Task: estimate the r2SCAN result for delafossite AgRhO₂ [#166].
Answer: total magnetic moment 0.00 μB per formula unit

Q: What does r2SCAN+rVV10 give for TlZn₈Te₆Se₃ [#1]?
A: The total spin moment per formula unit is 0.00 μB.

Task: estimate the r2SCAN+rVV10 result for CeNF [#166].
Answer: magnetic moment 0.00 μB per formula unit

Task: estimate the HSEsol result for Ca₈Y₇Bi₈TiSe₃₂ [#12] (remark: the magnetic order is undecided).
Answer: total spin moment 1.00 μB per formula unit

Q: What does r2SCAN give for K₂BaAm₂O₇ [#139]?
A: The magnetic moment is 0.00 μB per formula unit.

Q: What does LDA give for nickel(II) chloride (NiCl₂) [#164] (remark: other calculations of this phase find no net moment)?
A: The total spin moment per formula unit is 2.00 μB.

Q: What does r2SCAN give for Ge₃Te₄ [#227]?
A: The magnetic moment is 0.00 μB per formula unit.

Q: What does HLE17 give for GdCdAsO [#129] (remark: another spin order may be lower)?
A: The M_tot is 7.0 μB per formula unit.